Calculated properties

| formula | symmetry | theory | result |
|---|---|---|---|
| Cs3Sb2I9 (caesium antimony iodide) | P-3m1 | rVV10 | unit cell volume 642.7 Å³; number of formula units Z 1 |
| CdZnAl4O8 | F-43m | DFT (PBEsol) | unit cell volume (56 atoms) 560.5 Å³ |
| CrCoP | Pnma | r2SCAN meta-GGA | unit cell volume 148.3 Å³; number of formula units Z 4; volume per atom 12.36 Å³ |
| TiWPtCu | Pmmm | SCAN+rVV10 | unit cell volume 56.39 Å³; number of atoms in the cell 4 |
| SrNi4In2 | I4/mcm | SevenNet-0 (machine-learned potential) | unit cell volume (28 atoms) 493.4 Å³ |
| LiRuAl2 | Fm-3m | DFT (PBEsol) | unit cell volume 213.6 Å³; number of formula units Z 4; volume per atom 13.35 Å³ |
| MgHgSe2 | Pmn21 | r²SCAN+rVV10 | unit cell volume 219.4 Å³; number of formula units Z 2 |
| Sc2Ge2Te7 | C2/m | PET-OMAD-S (machine-learned potential) | unit cell volume (Z = 2) 745.8 Å³ |
| Pr3Nd2N4 | P-3m1 | r2SCAN meta-GGA | unit cell volume 180.0 Å³; number of formula units Z 1 |
| Cd2Hg3S5 | R3m | Stillinger-Weber (force field) | unit cell volume (hexagonal axes, 30 atoms) 750.4 Å³ |
| TaNb11 | P2/m | r2SCAN meta-GGA | unit cell volume (Z = 1) 216.2 Å³; volume per atom 18.02 Å³ |
| Sn4BN3 | Pm-3m | r2SCAN meta-GGA | unit cell volume 111.3 Å³; number of formula units Z 1 |
| ZrSnS4 | Imma | rev-vdW-DF2 | unit cell volume 568.2 Å³; number of formula units Z 4 |
| Ba2Zn2Sn | C2/c | r2SCAN meta-GGA | unit cell volume (20 atoms) 613.3 Å³ |
| K9Sc6Sb7Se24 | C2/m | r²SCAN+rVV10 | unit cell volume 2489 Å³; number of atoms in the cell 92 |
| InAlPAs | R3m | DFT (PBEsol) | unit cell volume (hexagonal axes) 289.2 Å³; number of formula units Z 3 |
| W3TaRh2 | Fmm2 | r2SCAN meta-GGA | unit cell volume (24 atoms) 384.0 Å³ |
| Sr7Nb6O21 | R-3 | r2SCAN meta-GGA | unit cell volume (hexagonal axes, Z = 3) 1356 Å³ |
| CdZnS2 | R3m | PET-OMAD-S (machine-learned potential) | unit cell volume (hexagonal axes, 12 atoms) 262.7 Å³ |
| SnPb4S3Se2 | I4/mmm | PET-OMat-S (machine-learned potential) | unit cell volume 558.0 Å³; number of atoms in the cell 20 |
| CdZnTe2 | P-4m2 | bond-order (force field) | unit cell volume 122.4 Å³; number of formula units Z 1; volume per atom 30.61 Å³ |
| NbRh | P4/mmm | optB88-vdW | unit cell volume 31.87 Å³; number of atoms in the cell 2; volume per atom 15.94 Å³ |
| LiInSe2 | I4/mcm | DFT-LDA | unit cell volume 352.7 Å³; number of formula units Z 4 |
| Pt3ZrTeSe7 | P3m1 | rev-vdW-DF2 | unit cell volume 270.0 Å³; number of formula units Z 1 |
| Fe3CoPt4 | P4/mmm | SevenNet-l3i5 (machine-learned potential) | unit cell volume (8 atoms) 110.1 Å³ |
| KCu2H3P2O8F2 | C2/m | r2SCAN meta-GGA | unit cell volume (36 atoms) 397.4 Å³ |
| PtVO4 | Cmmm | r2SCAN meta-GGA | unit cell volume 124.1 Å³; number of formula units Z 2 |
| La2PbO | R-3m | HSE06 hybrid DFT | unit cell volume (hexagonal axes) 299.2 Å³; number of atoms in the cell 12; volume per atom 24.93 Å³ |
| Sc6In2N | Fm-3m | PET-OMat-S (machine-learned potential) | unit cell volume (Z = 4) 738.3 Å³; volume per atom 20.51 Å³ |
| FrCu2ICl2 | P21/m | r²SCAN+rVV10 | unit cell volume 338.6 Å³; number of atoms in the cell 12; volume per atom 28.22 Å³ |
| LaYRu6Sn4 | P6/mmm | vdW-DF2 | unit cell volume 265.0 Å³; number of formula units Z 1; volume per atom 22.08 Å³ |
| RuNi3Si2 | Pmc21 | r2SCAN meta-GGA | unit cell volume 137.5 Å³; number of formula units Z 2 |